DFT results

[r2SCAN+rVV10] trigonal La2Ac3N4 [P-3m1, No. 164]: dNN(Ac–N) = 2.54 Å, dNN(La–N) = 2.58 Å
[r2SCAN+rVV10] trigonal InGe2SbTe5 [P3m1, No. 156]: dNN(Ge–Te) = 2.81 Å, dNN(In–Te) = 2.89 Å, dNN(Sb–Te) = 3.00 Å
[r2SCAN meta-GGA] tetragonal NaNd(SeO4)2 [I-4m2, No. 119]: dNN(Se–O) = 1.64 Å, dNN(Nd–O) = 2.41 Å, dNN(Na–O) = 2.42 Å
[r2SCAN meta-GGA] cubic W2Ru6B [Fm-3m, No. 225]: dNN(Ru–B) = 2.02 Å, dNN(W–Ru) = 2.77 Å
[r2SCAN+rVV10] orthorhombic CsKSe [Pnma, No. 62]: dNN(K–Se) = 3.25 Å, dNN(Cs–Se) = 3.61 Å
[r2SCAN meta-GGA] hexagonal Y3Mg3Pt2Cu [P-62m, No. 189]: dNN(Mg–Cu) = 2.68 Å, dNN(Mg–Pt) = 2.88 Å, dNN(Y–Pt) = 2.99 Å
[r2SCAN+rVV10] monoclinic SrLa4Se5 [C2/m, No. 12]: dNN(La–Se) = 2.99 Å, dNN(Sr–Se) = 3.04 Å
[r2SCAN meta-GGA] orthorhombic LaPdAs2 [Cmcm, No. 63]: dNN(Pd–As) = 2.50 Å, dNN(La–As) = 3.16 Å
[r2SCAN+rVV10] tetragonal Sr2CaBiN [P4/mmm, No. 123]: dNN(Ca–N) = 2.45 Å, dNN(Sr–N) = 2.60 Å, dNN(Sr–Bi) = 3.57 Å
[r2SCAN meta-GGA] monoclinic Er5Si4 [P2_1/c, No. 14]: NN Si–Si separation = 2.44 Å, dNN(Er–Si) = 2.81 Å
[r2SCAN meta-GGA] Sc2CuAu3 [P4mm]: dNN(Cu–Au) = 2.76 Å, dNN(Sc–Au) = 2.76 Å, dNN(Sc–Cu) = 2.82 Å
[r2SCAN meta-GGA] monoclinic Na3In2RhO6 [C2/m, No. 12]: dNN(Rh–O) = 2.09 Å, dNN(In–O) = 2.19 Å, dNN(Na–O) = 2.36 Å